r2SCAN meta-GGA predicts that HfPtCu (No. 63) has a magnetic moment of 0.00 μ_B/atom.

r2SCAN+rVV10 gives SrCaSn (Pnma) a B$_{0}$ of 33 GPa.

r2SCAN meta-GGA gives Cs3ReO5 (Cmcm) a formation energy of -1.98 eV/atom.

r2SCAN+rVV10 shifted to the HSE06 gap gives Rb$_{2}$(OH)I (No. 11) a static refractive index n(0) of 1.66, a high-frequency relative permittivity of 2.75, a refractive index n (λ = 589 nm) of 1.69, a birefringence Δn at long wavelengths of 0.011, an optical birefringence at 589 nm of 0.011 and an Abbe number of 32.

r2SCAN meta-GGA gives MgRhPt$_{2}$ (No. 65) an unscreened intraband plasma energy of 7.14 eV, a smallest principal value of unscreened ħω_p of 6.28 eV, a localized surface plasmon resonance quality factor −ε$_{1}$/ε$_{2}$ at 633 nm of 0.92, a solar absorptance α$_{s}$ (opaque) of 25 %, a fraction of daylight transmitted by a 10-nm-thick film of 24 % and a hyperbolic bandwidth of 0.00 eV.

r2SCAN meta-GGA gives RbNaLiSb (No. 160) a cell volume per atom of 35.8 Å³ per atom.

r2SCAN with HSE06 band edges predicts that the point defect Li$_{\mathrm{Ca}}$ in Ba$_{3}$CaSi$_{2}$ (No. 72) has a (0/1-) level relative to the valence band maximum of 0.00 eV and a (0/1-) level's depth below the conduction band minimum of 0.34 eV.

r2SCAN+rVV10 predicts that Cs$_{3}$SrMg$_{2}$Cl$_{9}$ (No. 164) has an electron DOS effective mass of 0.40 m₀, a conduction band effective density of states N$_{c}$ at 300 K of 6.4e+18 cm^-3, an energy offset of the second conduction band from the first of 0.80 eV, a hole eff. mass of 2.4 m₀, a m$_{dh}$* of 8.5 m₀ and a valence-band effective DOS at 300 K of 6.3e+20 cm^-3.

r2SCAN meta-GGA gives ScHfInAl (No. 99) an unscreened intraband plasma energy of 4.10 eV, a smallest principal value of unscreened ħω_p of 2.87 eV, an energy of the lowest-lying plasmon of 14.32 eV, a solar absorptance α$_{s}$ (opaque) of 45 %, a fraction of daylight transmitted by a 10-nm-thick film of 29 % and a hyperbolic bandwidth of 0.00 eV.

r2SCAN meta-GGA predicts that Na3PO3S (R3c) has a cell volume per atom of 14.9 Å³ per atom.

HSE06 hybrid DFT gives CdO (cadmium monoxide) (No. 87) (+2.4% uniaxial strain along [100]) a softest optical mode frequency at q = 0 (negative if unstable) of 44.68 cm⁻¹.

HSE06 hybrid DFT predicts that Ge$_{3}$Ir$_{2}$Te$_{3}$ (No. 148) has a theoretical minimum direct energy gap of 0.89 eV.